| Crystal | Symmetry | Functional | Result |
|---|---|---|---|
| rhombohedral PdCoO2 (0001)/cubic TaIr3 (111) | - | r2SCAN+rVV10 | work of separation W_sep 5.77 J/m^2; shortest interfacial contact distance 2.73 Å; work function difference (film minus the substrate) -0.73 eV |
| PdAuF6 | P21/c | r2SCAN | atomic volume 14.1 Å³ per atom |